* karrooite (MgTi2O5): r2SCAN shifted to the HSE06 gap onset of direct absorption at 1 per μm 4.62 eV, calculated onset above band gap 0.14 eV, onset of direct absorption at 10 per μm 4.96 eV, direct absorption at 589 nm 0.00 per μm, efficiency of an ideal solar cell 0.5 μm thick by direct absorption 0.0 %
* RbICl4 (I4/mcm): r2SCAN+rVV10 shifted to the HSE06 gap onset of direct absorption at 1 per μm 3.62 eV, calculated onset above band gap 0.16 eV, onset of direct absorption at 10 per μm 4.16 eV, direct absorption at 589 nm 0.00 per μm, efficiency of an ideal solar cell 0.5 μm thick by direct absorption 0.6 %
* BaSi2B2O8 (Pnma): r2SCAN shifted to the HSE06 gap onset of direct absorption at 1 per μm 8.42 eV, calculated onset above band gap 0.90 eV, onset of direct absorption at 10 per μm 8.80 eV, direct absorption at 589 nm 0.00 per μm, efficiency of an ideal solar cell 0.5 μm thick by direct absorption 0.0 %
* TlCl3 (C2/m): r2SCAN+rVV10 shifted to the HSE06 gap onset of direct absorption at 1 per μm 3.48 eV, calculated onset above band gap 0.17 eV, onset of direct absorption at 10 per μm 3.87 eV, direct absorption at 589 nm 0.00 per μm, efficiency of an ideal solar cell 0.5 μm thick by direct absorption 1.3 %
* TmCuB5O10 (Ibam): r2SCAN shifted to the HSE06 gap (remark: 4f levels left out) onset of direct absorption at 1 per μm 5.60 eV, calculated onset above band gap 1.20 eV, onset of direct absorption at 10 per μm 5.93 eV, direct absorption at 589 nm 0.00 per μm, efficiency of an ideal solar cell 0.5 μm thick by direct absorption 0.0 %
* CaB8O11(OH)4 (P21): r2SCAN shifted to the HSE06 gap onset of direct absorption at 1 per μm 8.31 eV, calculated onset above band gap 1.05 eV, onset of direct absorption at 10 per μm 9.07 eV, direct absorption at 589 nm 0.00 per μm, efficiency of an ideal solar cell 0.5 μm thick by direct absorption 0.0 %
* LaIBr2 (Cmcm): r2SCAN+rVV10 shifted to the HSE06 gap onset of direct absorption at 1 per μm 3.59 eV, calculated onset above band gap 0.45 eV, onset of direct absorption at 10 per μm 3.92 eV, direct absorption at 589 nm 0.00 per μm, efficiency of an ideal solar cell 0.5 μm thick by direct absorption 1.0 %
* C4H5ErN2O7S (P21/c): r2SCAN+rVV10 shifted to the HSE06 gap (remark: 4f levels left out) onset of direct absorption at 1 per μm 4.90 eV, calculated onset above band gap 0.10 eV, onset of direct absorption at 10 per μm 4.95 eV, direct absorption at 589 nm 0.00 per μm, efficiency of an ideal solar cell 0.5 μm thick by direct absorption 0.0 %